crystal, symmetry, case, method, remark, result
orthorhombic Ba₃ThSe₅S₂, #44, Cl_S, r2SCAN+rVV10 with HSE06 band edges, -, (+1/0) level relative to the valence band maximum 0.80 eV; (+1/0) level's depth below the conduction band minimum 1.69 eV; (0/-1) level relative to the valence band maximum 0.86 eV; (0/-1) level's depth below the conduction band minimum 1.62 eV
trigonal Hf₂NbMn₈Al, #156, -, DFT-r2SCAN, -, electric field gradient (EFG) Vzz at niobium nuclei -2.37 ×10²¹ V/m²; niobium electric field gradient (EFG) asymmetry parameter 0.08; Nb quadrupolar coupling constant CQ (absolute value) 18.3 MHz; Nb NQR frequency ν_NQR (highest line) 3.05 MHz; electric field gradient (EFG) Vzz at aluminum nuclei 0.89 ×10²¹ V/m²; aluminum electric field gradient (EFG) asymmetry parameter 0.96
tetragonal zirconium oxide, -, Mgᵢ, "r2SCAN, against HSE06's band edges", -, "deepest defect energy level (above the VBM or below the CBM, whichever is closer) 0.69 eV"
orthorhombic ytterbium(II) bromide (YbBr₂), #58, -, DFT-r2SCAN, doubtful: two programs disagree under PBEsol, heat of formation -2.5 eV atom⁻¹
hexagonal VIrGa, #189, -, DFT-r2SCAN, "With all its spins parallel, the crystal lies 22 meV per spin above this order in r2SCAN, which is far less than in the model. So its spins don't follow the model, and none of these values can be relied on", asymptotic Curie temperature -363 K
tetragonal MgHgTe₂, #122, at 300 K, r2SCAN+rVV10, -, median mean free path of heat-carrying phonons 27 nm; median group velocity vg of the heat carriers 1.5 km s⁻¹; median phonon scattering time for heat-carrying modes 24 ps
orthorhombic MgTeO₄, #65, -, DFT-r2SCAN, -, mean Mg on-site force constant 175 N/m; mean Te on-site force constant 722 N/m; mean O on-site force constant 253 N/m
weberite-type La₃NbO₇(010) surface, #62, "La-terminated, with 2 O beneath, from the bulk band edges", DFT-HSE06, -, surface EA -0.7 eV
orthorhombic Ba₄NiSbO₈, #65, -, PBEsol+DMFT, -, long-time d-shell moment in the paramagnet (maximum over sites) 1.051 μB; maximum short-time (τ = 0) d-shell moment 1.390 μB
cubic La₃GdO, #221, -, r2SCAN+rVV10, -, electron occupation of the 5d subshell per lanthanum atom 2.1; EF-referenced center of mass of the occupied La 5d partial DOS -1.25 eV; electron occupation of the 4f subshell per lanthanum atom 0.1; EF-referenced center of mass of the occupied La 4f partial DOS -1.74 eV; electron occupation of the 5d subshell per gadolinium atom 2.0; EF-referenced center of mass of the occupied Gd 5d partial DOS -0.92 eV
monoclinic Zr₂Pd₃Au₂, #12, -, DFT-r2SCAN, -, elastic constant C11 270 GPa; elastic constant C12 138 GPa; elastic constant C13 120 GPa; elastic constant C22 229 GPa; elastic constant C23 159 GPa; elastic constant C33 216 GPa
monoclinic Bi₅Fe₂O₁₂, #12, -, r2SCAN+U, -, vibrational free energy at 50 K 50 meV atom⁻¹; vibrational free energy at 100 K 47 meV atom⁻¹; vibrational free energy at 200 K 34 meV atom⁻¹; vibrational free energy at 298 K 12 meV atom⁻¹; vibrational free energy at 600 K -95 meV atom⁻¹; vibrational free energy at 1000 K -294 meV atom⁻¹
Hf₂TlC MAX phase, -, -, HSE06+SOC, -, S_undoped(300 K) 1 μV/K
hexagonal W₅N₆, #193, -, DFT-HSE06, -, computed Eg 0.0 eV
triclinic La₃YAg₄Te₈, #1, -, DFT-PBEsol, -, polycrystalline longitudinal sound velocity 3.159 km s⁻¹; transverse sound velocity vt of the polycrystalline aggregate 1.662 km s⁻¹; θD from the mean sound velocity 177.2 K
trigonal Cs₂NiIrO₆, #164, -, r2SCAN+U, -, electric field gradient (EFG) Vzz at cesium nuclei 5.94 ×10²¹ V/m²; cesium electric field gradient (EFG) asymmetry parameter 0.02; Cs quadrupolar coupling constant CQ (absolute value) 0.492 MHz; Cs NQR frequency ν_NQR (highest line) 0.105 MHz; electric field gradient (EFG) Vzz at nickel nuclei 3.04 ×10²¹ V/m²; nickel electric field gradient (EFG) asymmetry parameter 0.01
orthorhombic Cs₄Cd₂SnSi, #38, -, DFT-HSE06, -, frequency of the lowest Γ-point optical mode (negative values denote imaginary frequencies) 29.24 cm⁻¹
BaSi2O4(OH)2·2H2O, P21/c, "(010) surface, ending in H (out of O2H) over H, OH, O, H, SiOH, 2 O (out of O2H) and BaO, from the bulk band edges", DFT-HSE06, -, VBM depth below vacuum 7.7 eV
trigonal MgScInI₆, #149, -, r2SCAN+rVV10, -, electric field gradient (EFG) Vzz at iodine nuclei -20.9 ×10²¹ V/m²; iodine electric field gradient (EFG) asymmetry parameter 0.37; I quadrupolar coupling constant CQ (absolute value) 348 MHz; I NQR frequency ν_NQR (highest line) 102 MHz
tetragonal AlSnSe₂, #140, free carriers (electrons), r2SCAN+SOC, "The undoped crystal's own electrons and holes change the coefficient by 10 μV/K or more up to 10²¹ per cm³ at 300 K, up to 10²¹ at 600 K and up to 10²¹ at 900 K, and the second set's often at heavier doping and lower temperature too. Those values hang on the overlap, and on giving electrons and holes the same relaxation time. r2SCAN can close a real gap. HSE06 gives these bands no gap", (PF/τ)_max (300 K) 0.75 ×10¹⁰ W/(m K² s); (PF/τ)_max (600 K) 1.1 ×10¹⁰ W/(m K² s); (PF/τ)_max (900 K) 1.7 ×10¹⁰ W/(m K² s)
SrMn2(P2O7)2, P-1, -, r2SCAN+U, -, electric field gradient (EFG) Vzz at strontium nuclei 7.77 ×10²¹ V/m²; strontium electric field gradient (EFG) asymmetry parameter 0.95; Sr quadrupolar coupling constant CQ (absolute value) 57.3 MHz; Sr NQR frequency ν_NQR (highest line) 8.81 MHz
cubic IrCu, #221, -, DFT-r2SCAN, -, bulk modulus 260 GPa
rhombohedral MgPb₃Se₃Te, #160, -, DFT-r2SCAN, -, computed Eg 1.4 eV
tetragonal SrAg₂GaSn, #107, -, DFT-r2SCAN, -, electron occupation of the 4d subshell per silver atom 9.8; EF-referenced center of mass of the occupied Ag 4d partial DOS -5.04 eV; electron occupation of the 4s subshell per gallium atom 1.4; EF-referenced center of mass of the occupied Ga 4s partial DOS -6.31 eV; electron occupation of the 4p subshell per gallium atom 2.7; EF-referenced center of mass of the occupied Ga 4p partial DOS -2.38 eV